Calculated properties

Q: What does AMSET without the carriers' screening of phonons (r2SCAN's bands fitted to HSE06's, with spin-orbit coupling) give for triclinic Sr<sub>4</sub>TiN<sub>4</sub> (#2)?
A: The relative contribution of polar optical phonons to hole scattering in the pure crystal at 600 K is 97 %, the thermoelectric power factor (PF) anisotropy ratio, best/worst axis, with hole doping optimized for the best axis (AMSET, T = 600 K) is 2.6, the (S²σ)_max for hole doping along the highest-PF axis (AMSET, T = 600 K) is 3.0 μW/(cm K²), the AMSET electrical conductivity at 600 K for a hole concentration of 10¹⁹ cm⁻³ is 3 S/cm and the AMSET carrier mobility at a p-type doping level of 10¹⁹ cm⁻³ and T = 600 K is 2 cm²/(V s).